Computed values

With r²SCAN+U, we obtain for Ba4Fe3MoO12 (P4/mmm) a n(O 2p) per atom summed over filled states of 5.1 and an O 2p-band center vs. VBM (occupied states) of -2.40 eV.

Calculations on CaYZn4 (Immm) with r2SCAN yield a n(Y 4d) per atom summed over filled states of 2.8, an occupied Y 4d band center relative to the Fermi level of -1.77 eV, a n(Zn 3d) per atom summed over filled states of 10 and an occupied Zn 3d band center relative to the Fermi level of -7.24 eV.

With r²SCAN+rVV10, we obtain for C13H11CdNO7 (P-1, no. 2) a n(C 2p) per atom summed over filled states of 2.6, a C 2p-band center vs. VBM (occupied states) of -5.19 eV, a n(O 2p) per atom summed over filled states of 4.9 and an O 2p-band center vs. VBM (occupied states) of -3.63 eV.

With r2SCAN, we obtain for ZrTi2Rh3 (P4/mmm) a n(Zr 4d) per atom summed over filled states of 3.0, an occupied Zr 4d band center relative to the Fermi level of -2.14 eV, a n(Ti 3d) per atom summed over filled states of 2.7, an occupied Ti 3d band center relative to the Fermi level of -3.03 eV, a n(Rh 4d) per atom summed over filled states of 8.3 and an occupied Rh 4d band center relative to the Fermi level of -3.44 eV.